[Stillinger-Weber (force field)] Zn7Se5Te2 in R3m: unit cell volume (hexagonal axes, Z = 3) = 1029 Å³
[DFT (r2SCAN)] PtCu2Zn5 in I4/mmm: unit cell volume = 211.4 Å³, number of atoms in the cell = 16, volume per atom = 13.21 Å³
[hybrid DFT (HSE06)] Al3CuGe2InMg2 in Amm2, no. 38: volume of the unit cell = 327.0 Å³, number of formula units Z = 2
[r2SCAN+U] F5FeMn in Pnma, no. 62: unit cell volume = 370.7 Å³, number of formula units Z = 4
[DFT (r2SCAN)] BiK2ScTe4 in P2/m, no. 10: unit cell volume (Z = 1) = 280.2 Å³
[DFT (r2SCAN)] EuF6In in Fm-3m, no. 225: volume of the unit cell (32 atoms) = 637.1 Å³
[DFT (PBEsol)] CrRh3 in P-6m2: conventional cell volume (4 atoms) = 51.87 Å³
[DFT (r2SCAN)] RaSe3Si in Pnma, no. 62: unit cell volume = 591.8 Å³, number of atoms in the cell = 20, volume per atom = 29.59 Å³